First-principles data

Compound & Space group & Theory & Result \\
\hline
Zr4MoC5 & R-3m, no. 166 & r2SCAN meta-GGA & mean atoms-in-molecules (AIM) charge on Zr 2.00 e; mean atoms-in-molecules (AIM) charge on Mo 1.46 e; mean atoms-in-molecules (AIM) charge on C -1.89 e \\
Tl5Te2At & I4/mcm & r²SCAN+rVV10 & mean atoms-in-molecules (AIM) charge on Tl 0.40 e; mean atoms-in-molecules (AIM) charge on Te -0.75 e; mean atoms-in-molecules (AIM) charge on At -0.50 e \\
Cd4Al6MoO16 & I-43m, no. 217 & r2SCAN meta-GGA & mean atoms-in-molecules (AIM) charge on Cd 1.34 e; mean atoms-in-molecules (AIM) charge on Al 2.57 e; mean atoms-in-molecules (AIM) charge on Mo 2.71 e; mean atoms-in-molecules (AIM) charge on O -1.47 e \\
Cu7Ag & P4/mmm, no. 123 & r2SCAN meta-GGA & mean atoms-in-molecules (AIM) charge on Cu 0.01 e; mean atoms-in-molecules (AIM) charge on Ag -0.09 e \\
HfZrCuZn & F-43m, no. 216 & r2SCAN meta-GGA & mean atoms-in-molecules (AIM) charge on Hf 1.17 e; mean atoms-in-molecules (AIM) charge on Zr 1.20 e; mean atoms-in-molecules (AIM) charge on Cu -1.22 e; mean atoms-in-molecules (AIM) charge on Zn -1.15 e \\
Ag14AuAs & Amm2, no. 38 & r2SCAN meta-GGA & mean atoms-in-molecules (AIM) charge on Ag 0.04 e; mean atoms-in-molecules (AIM) charge on Au -0.34 e; mean atoms-in-molecules (AIM) charge on As -0.18 e \\
CsTiSeS2 & P-1, no. 2 & r²SCAN+rVV10 & mean atoms-in-molecules (AIM) charge on Cs 0.83 e; mean atoms-in-molecules (AIM) charge on Ti 1.80 e; mean atoms-in-molecules (AIM) charge on Se -0.57 e; mean atoms-in-molecules (AIM) charge on S -1.03 e \\
PdAu7In4 & P-1, no. 2 & r2SCAN meta-GGA & mean atoms-in-molecules (AIM) charge on Pd -0.27 e; mean atoms-in-molecules (AIM) charge on Au -0.44 e; mean atoms-in-molecules (AIM) charge on In 0.83 e \\
Ni12Zn3Al & P4/mmm, no. 123 & r2SCAN meta-GGA & mean atoms-in-molecules (AIM) charge on Ni -0.25 e; mean atoms-in-molecules (AIM) charge on Zn 0.32 e; mean atoms-in-molecules (AIM) charge on Al 2.06 e \\
In3SnS6 & P2_1/m, no. 11 & r²SCAN+rVV10 & mean atoms-in-molecules (AIM) charge on In 1.42 e; mean atoms-in-molecules (AIM) charge on Sn 1.36 e; mean atoms-in-molecules (AIM) charge on S -0.94 e \\
CrF5 & Pbcm, no. 57 & r²SCAN+U+rVV10 & mean atoms-in-molecules (AIM) charge on Cr 2.47 e; mean atoms-in-molecules (AIM) charge on F -0.49 e \\
CaSiTeO6 & P312, no. 149 & r2SCAN meta-GGA & mean atoms-in-molecules (AIM) charge on Ca 1.69 e; mean atoms-in-molecules (AIM) charge on Si 3.32 e; mean atoms-in-molecules (AIM) charge on Te 3.45 e; mean atoms-in-molecules (AIM) charge on O -1.41 e \\
Mn6ZnGe6 & P6/mmm & r2SCAN meta-GGA & mean atoms-in-molecules (AIM) charge on Mn 0.35 e; mean atoms-in-molecules (AIM) charge on Zn 0.36 e; mean atoms-in-molecules (AIM) charge on Ge -0.41 e \\
Mg7Au & Fm-3m, no. 225 & r2SCAN meta-GGA & mean atoms-in-molecules (AIM) charge on Mg 0.42 e; mean atoms-in-molecules (AIM) charge on Au -2.95 e \\
Ta4NbSn2 & R-3m, no. 166 & r2SCAN meta-GGA & mean atoms-in-molecules (AIM) charge on Ta 0.23 e; mean atoms-in-molecules (AIM) charge on Nb 0.45 e; mean atoms-in-molecules (AIM) charge on Sn -0.69 e \\
Ca3MoO6 & C2/m & r2SCAN meta-GGA & mean atoms-in-molecules (AIM) charge on Ca 1.60 e; mean atoms-in-molecules (AIM) charge on Mo 2.90 e; mean atoms-in-molecules (AIM) charge on O -1.28 e \\
Y7Sn3C2 & I4/mmm, no. 139 & r2SCAN meta-GGA & mean atoms-in-molecules (AIM) charge on Y 1.62 e; mean atoms-in-molecules (AIM) charge on Sn -2.23 e; mean atoms-in-molecules (AIM) charge on C -2.34 e \\
KScI4 & C2/c & r²SCAN+rVV10 & mean atoms-in-molecules (AIM) charge on K 0.85 e; mean atoms-in-molecules (AIM) charge on Sc 1.81 e; mean atoms-in-molecules (AIM) charge on I -0.67 e \\
Rb2VSe2S & C2/m & r²SCAN+rVV10 & mean atoms-in-molecules (AIM) charge on Rb 0.82 e; mean atoms-in-molecules (AIM) charge on V 1.42 e; mean atoms-in-molecules (AIM) charge on Se -1.02 e; mean atoms-in-molecules (AIM) charge on S -1.03 e \\
SrZnAl & P-6m2, no. 187 & r2SCAN meta-GGA & mean atoms-in-molecules (AIM) charge on Sr 1.33 e; mean atoms-in-molecules (AIM) charge on Zn -1.06 e; mean atoms-in-molecules (AIM) charge on Al -0.28 e \\
ScPO4 & P63mc & r2SCAN meta-GGA & mean atoms-in-molecules (AIM) charge on Sc 2.17 e; mean atoms-in-molecules (AIM) charge on P 3.93 e; mean atoms-in-molecules (AIM) charge on O -1.52 e \\
Fe2PtAu & P4/mmm, no. 123 & r2SCAN meta-GGA & mean atoms-in-molecules (AIM) charge on Fe 0.71 e; mean atoms-in-molecules (AIM) charge on Pt -0.80 e; mean atoms-in-molecules (AIM) charge on Au -0.62 e \\
La6AgTe5 & C2/m, no. 12 & r²SCAN+rVV10 & mean atoms-in-molecules (AIM) charge on Ag -1.71 e; mean atoms-in-molecules (AIM) charge on La 1.49 e; mean atoms-in-molecules (AIM) charge on Te -1.45 e \\
C10H18O6 & P2_1/c, no. 14 & r²SCAN+rVV10 & mean atoms-in-molecules (AIM) charge on C 0.31 e; mean atoms-in-molecules (AIM) charge on H 0.23 e; mean atoms-in-molecules (AIM) charge on O -1.20 e \\
orthorhombic Ag2CrO4 & - & r2SCAN meta-GGA & mean atoms-in-molecules (AIM) charge on Ag 0.81 e; mean atoms-in-molecules (AIM) charge on Cr 2.14 e; mean atoms-in-molecules (AIM) charge on O -0.94 e \\
Tl2Cu2SnS4 & Ibam, no. 72 & r2SCAN meta-GGA & mean atoms-in-molecules (AIM) charge on Tl 0.64 e; mean atoms-in-molecules (AIM) charge on Cu 0.49 e; mean atoms-in-molecules (AIM) charge on Sn 1.55 e; mean atoms-in-molecules (AIM) charge on S -0.95 e \\
CsAlTiO4 & Imm2, no. 44 & r2SCAN meta-GGA & mean atoms-in-molecules (AIM) charge on Cs 0.88 e; mean atoms-in-molecules (AIM) charge on Al 2.57 e; mean atoms-in-molecules (AIM) charge on Ti 2.26 e; mean atoms-in-molecules (AIM) charge on O -1.43 e \\
As2Te3O11 & P-1, no. 2 & r²SCAN+rVV10 & mean atoms-in-molecules (AIM) charge on As 2.85 e; mean atoms-in-molecules (AIM) charge on Te 2.53 e; mean atoms-in-molecules (AIM) charge on O -1.21 e \\
CsNa2Ca2F7 & I4/mmm, no. 139 & r2SCAN meta-GGA & mean atoms-in-molecules (AIM) charge on Cs 0.91 e; mean atoms-in-molecules (AIM) charge on Na 0.90 e; mean atoms-in-molecules (AIM) charge on Ca 1.66 e; mean atoms-in-molecules (AIM) charge on F -0.86 e \\
La3AlGe3 & Imm2, no. 44 & r2SCAN meta-GGA & mean atoms-in-molecules (AIM) charge on La 1.26 e; mean atoms-in-molecules (AIM) charge on Al 0.75 e; mean atoms-in-molecules (AIM) charge on Ge -1.52 e \\
Ce3FeAlS7 & P63 & r2SCAN meta-GGA & mean atoms-in-molecules (AIM) charge on Ce 1.92 e; mean atoms-in-molecules (AIM) charge on Fe 1.06 e; mean atoms-in-molecules (AIM) charge on Al 2.35 e; mean atoms-in-molecules (AIM) charge on S -1.31 e \\
Nb3Fe8Sn & P3m1, no. 156 & r2SCAN meta-GGA & mean atoms-in-molecules (AIM) charge on Nb 0.88 e; mean atoms-in-molecules (AIM) charge on Fe -0.32 e; mean atoms-in-molecules (AIM) charge on Sn -0.11 e \\